Computed values

Compound, Space group, Functional, Result
Cu3In2 intermetallic, P-3m1, r²SCAN, unit-cell volume 83.30 Å³; number of formula units Z 1; volume per atom 16.66 Å³
spinel ZnSc2O4, -, r²SCAN, unit-cell volume 664.7 Å³; number of formula units Z 8; volume per atom 11.87 Å³
cristobalite-type BPO4, I-4, PBE, unit-cell volume 132.3 Å³; number of formula units Z 2
MnAl2O4 spinel, Fd-3m, RPBE, unit-cell volume (56 atoms) 579.6 Å³
WRuO4 (tungsten ruthenium oxide), Cmmm, PBEsol, unit-cell volume 128.3 Å³; number of formula units Z 2; volume per atom 10.69 Å³
Ba4P2S, Fd-3m, r²SCAN, unit-cell volume (Z = 8) 2373 Å³
Bi2GeO5, Cmc21, r2SCAN+rVV10, unit-cell volume (Z = 4) 458.9 Å³
Hg3Zn3Se2S2Te2, Cm, PBEsol, unit-cell volume (Z = 2) 629.5 Å³